| Crystal | Symmetry | System | Theory | Remark | Result |
|---|---|---|---|---|---|
| TiCoSi | P$\bar{6}$2m | +1.2% uniaxial strain along [11-20] | r²SCAN | - | mean strain normal to the load axis -0.319 % |
| Mg5HfTa2N8 | P-1 | - | HSEsol | - | cell volume per atom 10.3 A^3/atom |
| Sr2ScSbO6 | P21/c | Sr on Sc's site | r2SCAN with HSE06 band edges | further charges may be stable | ZPL of the conduction-band-to-defect transition (initial charge state 0) 4.48 eV; relaxation energy E$_{rel}$ (electron capture, initial charge 0) 1.44 eV; avg. phonon energy (e⁻ capture at q = 0) 57 meV; Huang–Rhys factor (lower bound) for electron capture in the 0 charge state 25.2; classical ΔE$_{b}$ for nonradiative electron capture at charge 0 1.61 eV; E$_{em}$ (radiative e⁻ capture, initial charge 0) 3.04 eV |
| (100)-oriented Ba$_{2}$YGaTe$_{5}$ surface | Cmc2$_{1}$ | terminated by half a plane of Ba$_{2}$YGaTe$_{5}$, with Ba$_{2}$YGaTe$_{5}$ beneath, from the bulk band edges | r2SCAN+rVV10 | - | E$_{vac}$ − E$_{CBM}$ 3.96 eV |